Computed values

Task: estimate the r2SCAN result for Ga2PdMg (Cmcm).
Answer: shortest Pd–Ga distance 2.58 angstrom and shortest Mg–Pd distance 2.65 angstrom

Q: What does HSE06 give for ZrPbTl2S4 (C2/c)?
A: The calculated bandgap energy is 1.42 eV.

Task: estimate the r2SCAN+SOC result for BiLaO2S (P3m1).
Answer: valence-band spin-splitting energy 10 meV and conduction-electron spin splitting 890 meV

Q: What does r2SCAN+rVV10 give for P63/mmc Zr(0001) on Pm-3m SrTiO3(100)?
A: The shortest interfacial contact distance is 2.20 angstrom and the interface dipole potential step ΔV is 0.48 eV.

Q: What does r2SCAN give for Zn2FeHf8 (C2/m)?
A: The magnetic moment on the iron atom is 1.60 μB.

Task: estimate the LAK result for Sc2SbO2 (I4/mmm).
Answer: density of states within about 0.2 eV of the Fermi energy 0.112 states/eV per atom

Task: estimate the HSE06 result for TiMg2CeN4 (Pmn21).
Answer: calculated smallest direct band-gap energy Eg,dir 2.76 eV and calculated energy gap including spin-orbit interaction 2.70 eV

Task: estimate the r2SCAN result for Pt2ScYMg (I-4m2) (biaxially strained by +1.5% in the (001) plane).
Answer: perpendicular strain ε⊥ along the (001) normal -1.348 %

Task: estimate the r2SCAN result for KP2TeO8 (P-3).
Answer: energy above the convex hull 59 meV atom⁻¹, cohesive energy (E_coh) 4.63 eV/atom, density ρ 3.40 g/cc and SOC-corrected formation energy -1.906 eV/atom

Q: What does G₀W₀@r2SCAN (with r2SCAN's spin-orbit coupling added) give for BiKP2S6 (P21)?
A: The calculated lowest direct energy gap at the G0W0 level including spin–orbit interaction is 2.96 eV and the calculated G₀W₀+SOC gap difference Eg(direct) − Eg(fundamental) is 0.18 eV.

Task: estimate the r2SCAN+U result for BaNi(SeO3)2 (C2/c).
Answer: enthalpy of formation -1.57 eV/atom

Q: What does r2SCAN+rVV10 with HSE06 band edges give for F_Se in Cd4Se3S (Pmn21) (Wyckoff position 4b at (0.25, 0.33, 0.12), most favourable chemical potential limit for the defect) (remark: further charges may be stable)?
A: The formation energy with the Fermi level at midgap is 0.66 eV.

Task: estimate the r2SCAN result for a (01-12) slab of V9Ta4 (R-3m).
Answer: work function φ 3.86 eV

Q: What does LDA give for SnVHf2 (P4/mmm)?
A: The density of states within about 0.2 eV of the Fermi energy is 0.906 states/eV per atom and the mean carrier speed at the Fermi energy is 2.828 10⁵ m/s.

Task: estimate the BEEF-vdW result for AuKF6 (R-3).
Answer: enthalpy of formation -1.61 eV/atom

Q: What does r2SCAN give for a (102) slab of ZnHgMg2S4 (I-42m) (terminated by ZnHgMg2S4 over ZnHgMg2S4)?
A: The mean of the two principal surface stresses (tension positive) is 0.1 N/m.

Q: What does r2SCAN give for Y4Bi3O6F9 (Pc)?
A: The magnetic moment per atom is 0.00 μB/atom.

Q: What does r2SCAN give for AlIr4Sc5 (P4/mmm)?
A: The worst-axis ρ0λ is 34.6 ×10⁻¹⁶ Ω m² and the charge-current spin polarization Pj is 13 %.

Task: estimate the r2SCAN+U result for RaCuP2O7 (P-1).
Answer: atomic volume 13.6 Å³/atom

Task: estimate the r2SCAN result for NaNbN2 (R-3m).
Answer: G 103 GPa, Young's modulus 249 GPa, transverse contraction ratio 0.21, density ρ 5.02 g/cc, K 133 GPa and universal anisotropy index A^U 1.6

Task: estimate the r2SCAN result for CaAgP3O9 (P-1).
Answer: G 27.0 GPa, Young's modulus 71.3 GPa, transverse contraction ratio 0.32, density ρ 3.59 g/cc, K 62.1 GPa and universal anisotropy index A^U 1.3

Q: What does r2SCAN give for Zr2LaNaO6 (Imm2)?
A: The hole mass parallel to the c-axis is 2.5 m0, the hole effective mass along a is 2.6 m0 and the b-axis hole effective mass is 4.5 m0.

Task: estimate the r2SCAN result for ReTeS (F-43m).
Answer: vibrational Helmholtz energy A_vib at 50 K 39 meV atom⁻¹, vibrational Helmholtz energy A_vib at 100 K 36 meV atom⁻¹, vibrational Helmholtz energy A_vib at 200 K 20 meV atom⁻¹, vibrational Helmholtz energy A_vib at 298 K -6 meV atom⁻¹, vibrational Helmholtz energy A_vib at 600 K -126 meV atom⁻¹ and vibrational Helmholtz energy A_vib at 1000 K -345 meV atom⁻¹

Task: estimate the PET-OMAD-S (machine-learned potential) result for Be2Li3NaS4 (Cm) (at 4 GPa).
Answer: lowest q = 0 optical phonon frequency ν_opt (minus sign if imaginary) 137.9 cm⁻¹

Task: estimate the HSE06 result for SiP2O7 (P21/c).
Answer: calculated bandgap energy 7.58 eV

Q: What does r2SCAN+rVV10 and r2SCAN give for Ta2Bi2SrO9 (Cmc21)?
A: The maximum e33 over all directions is 0.87 C/m², the maximum longitudinal piezoelectric coefficient d33* is 19.2 pC/N, the highest piezoelectric d constant for shear deformation is 46.9 pC/N, the magnitude of the hydrostatic piezoelectric strain constant is 4.5 pC/N, the max. longitudinal piezo voltage constant g is 66.7 mV m/N and the largest squared electromechanical coupling coefficient for thickness vibration is 3.2 %.

Q: What does r2SCAN+rVV10 give for Bi4Zn3Ca2 (Cmce)?
A: The imaginary part of the interband dielectric function at 0.5 eV is 37, the imaginary part of the interband dielectric function at 0.75 eV is 28, the imaginary part of the interband dielectric function at 1 eV is 18, the imaginary part of the interband dielectric function at 1.25 eV is 16, the imaginary part of the interband dielectric function at 1.5 eV is 21 and the imaginary part of the interband dielectric function at 2 eV is 33.

Q: What does r2SCAN give for SnCuNi (P42/mmc)?
A: The electric field gradient Vzz at Ni is -1.71 ×10²¹ V/m², the asymmetry parameter of the electric field gradient at Ni is 0.00, the absolute value of the nuclear quadrupole coupling constant of nickel is 6.68 MHz, the highest NQR transition frequency for Ni is 3.34 MHz, the electric field gradient Vzz at Cu is 5.92 ×10²¹ V/m² and the asymmetry parameter of the electric field gradient at Cu is 0.94.

Task: estimate the r2SCAN+DMFT at 600 K with a fixed double counting result for Mo3Mn (P4/nmm) (double counting: fixed, bands: r2scan, kelvin: 600).
Answer: minimum of the magnetic-ion character at the VBM and at the CBM (DMFT, 0 if gapless or if the gap is set by a wide band) 0.00 %

Q: What does r2SCAN and r2SCAN+rVV10 give for AsPO4 (Pnma)?
A: The frequency of the highest polar LO mode is 1268 cm⁻¹.

Q: What does SevenNet-l3i5 (machine-learned potential) give for AuNi2Ta2 (P4/mbm)?
A: The lowest q = 0 optical phonon frequency ν_opt (minus sign if imaginary) is 48.92 cm⁻¹.

Q: What does PBEsol give for Hf2TiSiO8 (I-4m2) (at 9 GPa)?
A: The lowest q = 0 optical phonon frequency ν_opt (minus sign if imaginary) is 54.91 cm⁻¹, the mean κ_lat (T = 300 K) is 4.543 W/m-K, the in-plane (⊥ c) lattice thermal conductivity at 300 K is 4.665 W/m-K, the κph ∥ c at 300 K is 4.298 W/m-K and the average κL at 300 K (isotopically pure) is 4.551 W/m-K.